{"compound": "AlGaCuMg3Y3", "space_group": "P-6", "method": "r²SCAN", "width of the photon-energy range with hyperbolic dispersion [eV]": 0.00, "mean imaginary part of the interband dielectric function from 800 to 2500 nm": 38}
{"compound": "TiGeO4", "space_group": "I-4m2", "system": "-2.4% biaxial strain in the (110) plane", "method": "GGA-PBEsol", "lowest zone-centre optic mode frequency (negative when imaginary) [cm^-1]": 177.5, "direction-averaged optical dielectric constant": 5.317, "static refractive index n(0) averaged over directions": 2.306}
{"compound": "Zn2BaF6", "space_group": "C2/m", "method": "r²SCAN", "E_hull [meV/atom]": 52, "cohesive energy [eV/atom]": 4.23, "calculated density [g/cm3]": 4.43}
{"compound": "A-type Tm2SiO5", "method": "r²SCAN", "Vzz at the Si nucleus [×10²¹ V/m²]": 2.98, "EFG asymmetry parameter η at the Si site": 0.86}
{"compound": "Ga5Ni2Sc5", "space_group": "C2/m", "method": "r²SCAN", "C_abs/V of a small sphere in water (400–700 nm) [μm²/μm³]": 14, "C_abs/V of a small sphere in water (700–1350 nm) [μm²/μm³]": 5.5}
{"compound": "CoCaAs2O7", "space_group": "P21/c", "method": "r²SCAN+U", "ΔE to next VB (same spin) [eV]": 0.00}
{"compound": "KLaO2(10-14) (R-3m) covered by Si(100) (Fd-3m)", "method": "r²SCAN+rVV10", "separation work [J/m2]": 1.74, "shortest interatomic distance across the interface [Å]": 1.76, "potential step due to the interface dipole [eV]": 4.60}
{"compound": "ordered Ta0.6Nb0.4C", "space_group": "Immm", "system": "point defect V_Ta^{0} (site 1 of 2), calculated in a cell of 50 atoms", "method": "GGA-PBEsol", "density of states within about 0.4 eV of the Fermi energy [states/eV per atom]": 0.303}
{"compound": "K0.5Ag0.5TaO3/SrZrO3 heterojunction on a (001) PrScO3 substrate", "method": "a dielectric-dependent hybrid + spin-orbit coupling", "remark": "this method failed a lab check: barrier for electrons", "CBO (SrZrO3 − K0.5Ag0.5TaO3) [eV]": 1.648}
{"compound": "GaAgSeS", "space_group": "Cc", "system": "holes", "method": "HSE06 + spin-orbit coupling", "(S²σ/τ)_max at T = 300 K subject to abs(S) ≥ 100 μV/K [×10¹⁰ W/(m K² s)]": 7.4}
{"compound": "AuV2Ti", "space_group": "Ama2", "method": "r²SCAN", "mean Bader charge on titanium atoms [e]": 1.13, "mean Bader charge on vanadium atoms [e]": 0.52, "mean Bader charge on gold atoms [e]": -2.17}
{"compound": "Hg2Ge2As3P", "space_group": "C2", "system": "at 600 K", "method": "r²SCAN+rVV10", "heat-carrier mean free path (median) [nm]": 4.9, "median heat-carrier speed [km/s]": 1.8, "thermal-conductivity-weighted median phonon lifetime [ps]": 3.4}
{"compound": "YPdAs", "space_group": "F-43m", "method": "PET-MAD-S 1.6+D3(BJ) (machine-learned potential)", "arithmetic mean of the Voigt and Reuss shear moduli [GPa]": 38.07, "Young's modulus E in the Hill approximation [GPa]": 102.5, "elastic stiffness constant C11 [GPa]": 148.0, "elastic stiffness constant C12 [GPa]": 92.79, "elastic stiffness constant C44 [GPa]": 47.23, "ν_VRH": 0.346}
{"compound": "GeSn (Sn content 9.375%)/InGaP (In content 43.75%) heterojunction on a (110) Ge substrate", "method": "HSE06 + spin-orbit coupling", "remark": "this method failed a lab check: barrier for electrons", "CBO (In0.4375Ga0.5625P − Ge0.90625Sn0.09375) [eV]": 0.376}
{"compound": "BiSb2GaTe6", "space_group": "P1", "method": "BEEF-vdW", "remark": "doubtful: the cell's symmetry or starting geometry may have kept it from a lower structure", "density of states within about 0.4 eV of the Fermi energy [states/eV per atom]": 0.282}
{"compound": "MgHfS3O12", "space_group": "R3c", "method": "r²SCAN+U, scaled to measurement", "Mn²⁺ emission energy (r2SCAN+U) [eV]": 2.13}
{"compound": "AlGa2N2Sb", "space_group": "P3m1", "method": "r²SCAN", "density of states within about 0.4 eV of the Fermi energy [states/eV per atom]": 0.175}
{"compound": "InAu6Mn", "space_group": "C2/m", "method": "r²SCAN", "product of resistivity and electron mean free path along the least favourable axis [×10⁻¹⁶ Ω m²]": 13.2, "charge-current spin polarization Pj [%]": 37}
{"compound": "P42/mnm RuO2(110) on P-3m1 ZrSe2(0001)", "method": "r²SCAN+rVV10", "shortest interatomic distance across the interface [Å]": 2.85, "potential step due to the interface dipole [eV]": 0.15}
{"compound": "TiLaRbSe4", "space_group": "P21/m", "method": "r²SCAN + spin-orbit coupling", "spin splitting ΔEVB [meV]": 0.00, "valence-band spin-splitting constant [eV Å]": 0.00, "spin splitting of the conduction band [meV]": 0.00, "spin-splitting parameter α of the conduction band [eV Å]": 0.00}
{"compound": "Fe6LiGe5", "space_group": "R-3m", "method": "r²SCAN+DMFT at 600 K with a fixed double counting", "magnetic-ion PDOS normalized to the total DOS at the poorer DMFT gap edge (0 when the gap is absent or determined by a wide band) [%]": 0.00, "mean long-time local moment on iron in dynamical mean-field theory [μ_B]": 1.28}
{"compound": "AgPt2Y2", "space_group": "P4/mbm", "method": "r²SCAN", "elastic constant C11 [GPa]": 137, "elastic constant C12 [GPa]": 92.0, "elastic constant C13 [GPa]": 86.5, "elastic constant C33 [GPa]": 147, "elastic constant C44 [GPa]": 43.5, "elastic constant C66 [GPa]": 43.7}
{"compound": "AgLiF4", "space_group": "C2/c", "method": "HSE", "computed band gap including spin-orbit coupling [eV]": 3.32}
{"compound": "K3Gd(C2O4)3·3H2O", "space_group": "P-1", "method": "r²SCAN+rVV10", "volume magnetization μ0M [T]": 0.22}
{"compound": "LaAsO3", "space_group": "P21/m", "system": "holes", "method": "r²SCAN + spin-orbit coupling", "S (900 K, doping 1e+18 cm⁻³) [μV K⁻¹]": 757, "S (900 K, doping 1e+19 cm⁻³) [μV K⁻¹]": 559, "S (900 K, doping 1e+20 cm⁻³) [μV K⁻¹]": 362, "S (900 K, doping 1e+21 cm⁻³) [μV K⁻¹]": 177}
{"compound": "Cd2MgTe3", "space_group": "Cc", "system": "T = 300 K", "method": "r²SCAN+rVV10", "cubic-to-harmonic force ratio in percent at classical thermal displacements": 24, "four-phonon scattering as a percentage of all scattering of heat-carrying phonons": 27}
{"compound": "MgHgBr2", "space_group": "R-3m", "method": "r²SCAN+rVV10", "E_hull [meV/atom]": 104, "cohesive energy [eV/atom]": 2.56, "calculated density [g/cm3]": 5.00, "ΔEf with SOC [eV/atom]": -1.154}
{"compound": "Mn2Ag3Cl8", "space_group": "C2/m", "method": "r²SCAN+U+rVV10", "number of electrons in occupied 4d states per Ag atom": 9.8, "occupied Ag 4d band center relative to the Fermi level [eV]": -2.52, "number of electrons in occupied 3d states per Mn atom": 5.2, "occupied Mn 3d band center relative to the Fermi level [eV]": -3.46, "number of electrons in occupied 3p states per Cl atom": 5.6, "occupied Cl 3p band center relative to the Fermi level [eV]": -3.03}
{"compound": "MnAuZn4", "space_group": "P6/mmm", "method": "r²SCAN", "Vzz at the Mn nucleus [×10²¹ V/m²]": -3.10, "EFG asymmetry parameter η at the Mn site": 0.00, "size of the Mn NMR quadrupolar coupling CQ [MHz]": 24.7, "highest Mn NQR frequency [MHz]": 7.42, "Vzz at the Zn nucleus [×10²¹ V/m²]": 3.35, "EFG asymmetry parameter η at the Zn site": 0.00}
{"compound": "ordered Rb1.5Na0.5CuP", "space_group": "Pm", "method": "HSE", "computed VBM–CBM gap [eV]": 1.64}
{"compound": "ScYO3", "space_group": "Imma", "method": "GGA-PBEsol", "remark": "without LO-TO splitting", "highest Γ-point phonon frequency [cm^-1]": 695}
{"compound": "InMgYSr", "space_group": "F-43m", "method": "r²SCAN", "D(EF) [per eV per atom]": 0.54}